DFT results

Ca8As5S (I-4); r2SCAN+rVV10; absorption cross section per unit volume of a small sphere in water from 400 to 700 nm: 3.9 μm²/μm³; absorption cross section per unit volume of a small sphere in water from 700 to 1350 nm: 4.7 μm²/μm³